Computed values

According to DFT (r2SCAN), LaAlGeO5 (C2/c) has a rate of change of the band gap with pressure of 39.8 meV/GPa, a computed dE_g/d ln V of -5.78 eV, a computed direct band gap deformation potential ∂E_g,dir/∂ln V of -5.37 eV and a bulk modulus of 145 GPa.
According to DFT (r2SCAN), SrIn2(P2O7)2 (C2/c) has a rate of change of the band gap with pressure of 55.1 meV/GPa, a computed dE_g/d ln V of -4.55 eV, a computed direct band gap deformation potential ∂E_g,dir/∂ln V of -5.65 eV and a bulk modulus of 82.6 GPa.
At the r2SCAN+rVV10 level, CH3Cl (Cmc21) shows a rate of change of the band gap with pressure of 37.8 meV/GPa, a computed dE_g/d ln V of -0.39 eV, a computed direct band gap deformation potential ∂E_g,dir/∂ln V of -0.75 eV and a bulk modulus of 10.3 GPa.
According to r2SCAN+rVV10, HoSI (Pmmn) (remark: 4f levels left out) has a rate of change of the band gap with pressure of -169 meV/GPa, a computed dE_g/d ln V of 2.62 eV, a computed direct band gap deformation potential ∂E_g,dir/∂ln V of 2.62 eV and a bulk modulus of 15.5 GPa.
At the r2SCAN+rVV10 level, platinum triiodide (C2/c) shows a rate of change of the band gap with pressure of 3.0 meV/GPa, a computed dE_g/d ln V of -0.06 eV, a computed direct band gap deformation potential ∂E_g,dir/∂ln V of -0.06 eV and a bulk modulus of 21.3 GPa.
According to r2SCAN+U, NbWO4 (Cmmm) has a rate of change of the band gap with pressure of -18.8 meV/GPa, a computed dE_g/d ln V of 4.28 eV, a computed direct band gap deformation potential ∂E_g,dir/∂ln V of 3.98 eV, a normalized volume derivative of the magnetic moment, (V/M)(dM/dV) of 0.45 and a bulk modulus of 228 GPa.